Calculated properties

r2SCAN meta-GGA run on LiZn5 [Cmmm] finished: crystallographic density D_x = 6.55 g/cc, energy above the lowest-energy combination of other phases = 53 meV/atom, crystal binding energy relative to isolated atoms = 1.57 eV per atom, N(E_F) = 0.29 per eV per atom
DFT (PBE) run on monoclinic Na₂TiS₃ [C2/m, monoclinic] finished: crystallographic density D_x = 2.64 g/cc, crystal binding energy relative to isolated atoms = 4.06 eV per atom
r2SCAN+U run on triclinic Cs₃Mn₄F₁₆ [P1̄, triclinic] finished: crystallographic density D_x = 3.87 g/cc, energy above the lowest-energy combination of other phases = 11 meV/atom
r2SCAN meta-GGA run on triclinic Cs₂CuBeF₆ [P1̄, triclinic] finished: crystallographic density D_x = 4.29 g/cc, crystal binding energy relative to isolated atoms = 4.29 eV per atom
r2SCAN+U run on orthorhombic CrO₂ [Pbcn, orthorhombic] finished: crystallographic density D_x = 4.96 g/cc, N(E_F) = 0.211 per eV per atom; vs experiment: CrO2 (rutile, P42/mnm): density 4.89 g/cm³ (X-ray density)
r2SCAN meta-GGA run on cubic Mo₇Mn [Im3̄m, cubic] finished: crystallographic density D_x = 9.82 g/cc, crystal binding energy relative to isolated atoms = 5.28 eV per atom, N(E_F) = 0.567 per eV per atom
r2SCAN+rVV10 run on SrAuTeF [Cmme] finished: crystallographic density D_x = 7.72 g/cc, crystal binding energy relative to isolated atoms = 4.37 eV per atom
r2SCAN+U run on orthorhombic CaNiO₃ [Pnma, orthorhombic] finished: crystallographic density D_x = 4.73 g/cc, energy above the lowest-energy combination of other phases = 99 meV/atom, N(E_F) = 0.26 per eV per atom
r2SCAN+rVV10 run on tetragonal CsSnIBr₂ [P4/mbm, tetragonal] finished: crystallographic density D_x = 4.46 g/cc, energy above the lowest-energy combination of other phases = 7 meV/atom, crystal binding energy relative to isolated atoms = 2.99 eV per atom
r2SCAN+D3 run on LaSb3F12 [Cm] finished: crystallographic density D_x = 5.23 g/cc, energy above the lowest-energy combination of other phases = 46 meV/atom
r2SCAN+rVV10 run on triclinic LiAl(PO₄)(OH) [P1̄, triclinic] finished: crystallographic density D_x = 3.05 g/cc, energy above the lowest-energy combination of other phases = -27 meV/atom, crystal binding energy relative to isolated atoms = 5.43 eV per atom; vs experiment: density 3 g/cm³ (montebrasite, calculated from X-ray cell)
r2SCAN+rVV10 run on tetragonal BaAg₂O₄ [P4₂/mmc, tetragonal] finished: crystallographic density D_x = 5.47 g/cc, crystal binding energy relative to isolated atoms = 3.84 eV per atom
r2SCAN meta-GGA run on BiCrTeO6 [P312] finished: crystallographic density D_x = 6.96 g/cc, energy above the lowest-energy combination of other phases = -17 meV/atom, crystal binding energy relative to isolated atoms = 4.38 eV per atom
DFT (PBEsol) run on cubic Zr₃TiC₄ [Pm3̄m, cubic] finished: crystallographic density D_x = 6.330 g/cc, average nearest-neighbor distance = 2.297 Å, lattice constant a = 4.594 Å, Zr–neighbour distance averaged over the 6 closest atoms = 2.297 Å, Ti–neighbour distance averaged over the 6 closest atoms = 2.297 Å
r2SCAN+rVV10 run on hexagonal Lu₂SnTe₄ [P6₃/mmc, hexagonal] finished: crystallographic density D_x = 7.08 g/cc, energy above the lowest-energy combination of other phases = 113 meV/atom, crystal binding energy relative to isolated atoms = 4.31 eV per atom
r2SCAN+rVV10 run on monoclinic In₅Te₆Cl₃ [Pm, monoclinic] finished: crystallographic density D_x = 4.61 g/cc, energy above the lowest-energy combination of other phases = 39 meV/atom, crystal binding energy relative to isolated atoms = 2.98 eV per atom